Simulation summary

When Si at infinite dilution in BiPdSr [Pnma] is calculated with r2SCAN+rVV10 (remark: it replaces Bi), the ΔH_sol at saturation is 1.11 eV and the volume change is -10.1 Å³ per solute atom.
We ran DFT (r2SCAN) on As at infinite dilution in tetragonal Pt2Si (remark: it replaces Si) and found that its ΔH_sol at saturation is 0.95 eV and its volume change is 4.8 Å³ per solute atom.
When Al at infinite dilution in WC-type MoP is calculated with DFT (r2SCAN) (remark: it replaces P), the ΔH_sol at saturation is 1.01 eV and the volume change is 3.0 Å³ per solute atom.
We ran DFT (r2SCAN) on Cu at infinite dilution in AuThSi [P-6m2] (remark: it replaces Au) and found that its ΔH_sol at saturation is 0.11 eV and its volume change is -5.7 Å³ per solute atom.
We ran DFT (r2SCAN) on Ba at infinite dilution in Heusler MnCo2Si [Fm-3m] (remark: it replaces Mn) and found that its ΔH_sol at saturation is 6.89 eV and its volume change is 19.8 Å³ per solute atom.
When La at infinite dilution in W7Ta [P4/mmm] is calculated with DFT (r2SCAN) (remark: it replaces Ta), the ΔH_sol at saturation is 4.31 eV and the volume change is 5.8 Å³ per solute atom.
When Co at infinite dilution in hexagonal TaB2 is calculated with DFT (r2SCAN) (remark: it replaces B), the ΔH_sol at saturation is -0.67 eV and the volume change is 6.6 Å³ per solute atom.
We ran DFT (r2SCAN) on Si at infinite dilution in alpha-YC2 (remark: it replaces C) and found that its ΔH_sol at saturation is 2.69 eV, its volume change is 9.5 Å³ per solute atom and its binding energy Eb of the most strongly bound adjacent solute–vacancy pair is 2.08 eV.
When a dilute Co solute in CaV3Sb4 [Fmmm] is calculated with DFT (r2SCAN) (remark: it replaces V), the ΔH_sol at saturation is 0.56 eV, the volume change is -2.2 Å³ per solute atom and the impurity moment μ_imp is 1.6 μB.
When Al at infinite dilution in NiLaBN [P4/nmm] is calculated with DFT (r2SCAN) (remark: it replaces B), the ΔH_sol at saturation is 1.21 eV and the volume change is 12.1 Å³ per solute atom.
We ran r2SCAN+rVV10 on Mn at infinite dilution in BaAs3 [C2/m] (remark: it replaces As) and found that its ΔH_sol at saturation is 1.48 eV, its volume change is 3.5 Å³ per solute atom and its impurity moment μ_imp is 4.1 μB.
When Si at infinite dilution in NiCrP [Pnma] is calculated with DFT (r2SCAN) (remark: it replaces P), the ΔH_sol at saturation is 0.03 eV, the volume change is 0.0 Å³ per solute atom and the impurity moment μ_imp is -0.1 μB.
When Ga at infinite dilution in Zr5SiSb3 [P6_3/mcm] is calculated with DFT (r2SCAN) (remark: it replaces Si), the ΔH_sol at saturation is -0.01 eV and the volume change is 1.5 Å³ per solute atom.
When Au at infinite dilution in Co21Sc2B6 [Fm-3m] is calculated with DFT (r2SCAN) (remark: it replaces Sc), the ΔH_sol at saturation is 1.06 eV, the volume change is 0.7 Å³ per solute atom and the impurity moment μ_imp is 0.2 μB.
When Si at infinite dilution in AlZr3N [Cmcm] is calculated with DFT (r2SCAN) (remark: it replaces Al), the ΔH_sol at saturation is 0.15 eV and the volume change is -4.2 Å³ per solute atom.
We ran r2SCAN+rVV10 on Mn at infinite dilution in Bi5HfLa3 [P6_3/mcm] (remark: it replaces Hf) and found that its ΔH_sol at saturation is 0.30 eV, its volume change is -1.9 Å³ per solute atom and its impurity moment μ_imp is 4.3 μB.
We ran DFT (r2SCAN) on a dilute Si solute in Mn3B4 [Immm] (remark: it replaces Mn) and found that its ΔH_sol at saturation is 1.75 eV and its volume change is -0.7 Å³ per solute atom.
We ran DFT (r2SCAN) on Ba at infinite dilution in Cu3RhCa2 [R-3m] (remark: it replaces Ca) and found that its ΔH_sol at saturation is 0.72 eV and its volume change is 9.3 Å³ per solute atom.
We ran DFT (r2SCAN) on V at infinite dilution in GaTa2C MAX phase (remark: it replaces Ta) and found that its ΔH_sol at saturation is 0.21 eV and its volume change is -1.6 Å³ per solute atom.
We ran DFT (r2SCAN) on Ba at infinite dilution in RhHf [Pm-3m] (remark: it replaces Hf) and found that its ΔH_sol at saturation is 2.08 eV and its volume change is 16.5 Å³ per solute atom.
When Ta at infinite dilution in GaZr3C2 [P6_3/mmc] is calculated with DFT (r2SCAN) (remark: it replaces Zr), the ΔH_sol at saturation is -0.13 eV and the volume change is -5.7 Å³ per solute atom.
When dilute lanthanum incorporated on the scandium sublattice in Sc3S4 [C2/m] is calculated with DFT (r2SCAN), the ΔH_sol at saturation is 1.09 eV and the volume change is 19.2 Å³ per solute atom.
We ran DFT (r2SCAN) on a dilute Al solute in rock-salt ZrN [Fm-3m] (remark: it replaces Zr) and found that its ΔH_sol at saturation is 1.74 eV and its volume change is -5.8 Å³ per solute atom.
When Rh at infinite dilution in orthorhombic Ni2Si is calculated with DFT (r2SCAN) (remark: it replaces Ni), the ΔH_sol at saturation is 0.21 eV and the volume change is 4.2 Å³ per solute atom.
When Ru at infinite dilution in δ-Sb2Te is calculated with r2SCAN+rVV10 (remark: it replaces Sb), the ΔH_sol at saturation is 1.15 eV and the volume change is -21.2 Å³ per solute atom.